1. Co2Y3N3 (I4/mmm, #139): r²SCAN conventional cell volume (Z = 2) 229.9 Å³
2. AlCuK2Sb2 (Ibam, #72): r²SCAN conventional cell volume 676.3 Å³, number of atoms in the cell 24, volume per atom 28.18 Å³
3. Zn3Na2RbAs3 (P-62m, #189): r²SCAN conventional cell volume 223.5 Å³, number of atoms in the cell 9, volume per atom 24.83 Å³
4. CuNi2Y3 (P4/mmm, #123): GGA-PBEsol conventional cell volume 114.2 Å³, number of formula units Z 1, volume per atom 19.04 Å³
5. ordered K0.25Na0.75UO3 (Im-3, #204): r2SCAN+U conventional cell volume 582.4 Å³, number of atoms in the cell 40, volume per atom 14.56 Å³
6. YCe3Cs3S8 (R-3m, #166): r2SCAN+rVV10 conventional cell volume (hexagonal axes, Z = 3) 1442 Å³, volume per atom 32.04 Å³
7. MgAs2O6 (C2/m, #12): HSE06 conventional cell volume 226.1 Å³, number of formula units Z 2, volume per atom 12.56 Å³
8. ordered W0.5Mo0.5O3 (Imma, #74): PET-OMat-S (machine-learned potential) conventional cell volume (32 atoms) 458.6 Å³
9. AgLi2Ge (F-43m, #216): PET-OMAD-S (machine-learned potential) conventional cell volume 235.9 Å³, number of atoms in the cell 16, volume per atom 14.74 Å³
10. ordered In0.5Ga0.5AlBSb3 (P1, #1): r2SCAN+D3(BJ) conventional cell volume (12 atoms) 309.0 Å³, volume per atom 25.75 Å³
11. TiV2C (I4/mmm): r2SCAN+rVV10 conventional cell volume 472.4 Å³, number of formula units Z 10
12. ReTaSi4 (F222, #22): HSE06 conventional cell volume (Z = 4) 323.3 Å³, volume per atom 13.47 Å³
13. Ag2AsOF5 (Imm2, #44): GGA-PBEsol conventional cell volume 307.2 Å³, number of formula units Z 2
14. Al3InN4 (P3m1, #156): PET-OMat-S (machine-learned potential) conventional cell volume 95.17 Å³, number of formula units Z 1
15. chalcostibite CuSbS2: HSE06 conventional cell volume (Z = 4) 337.1 Å³, volume per atom 21.07 Å³
16. ordered SnSe1.5S0.5 (Fmm2, #42): GGA-PBEsol conventional cell volume 575.7 Å³, number of atoms in the cell 24